Calculated properties

When rhombohedral Ba$_{3}$U$_{4}$N$_{9}$ (space group R$\bar{3}$m) is calculated with DFT (r2SCAN), the ΔH$_{f}$ is -1.47 eV atom⁻¹. We ran DFT (r2SCAN) on orthorhombic YAuO$_{3}$ (space group Pbcm) and found that its hydrostatic pressure coefficient of the energy gap is 16.0 meV/GPa, its calculated bandgap volume deformation potential α$_{V}$ is -1.98 eV, its calculated direct-gap volume deformation potential a$_{V}$ is -2.09 eV and its K is 124 GPa.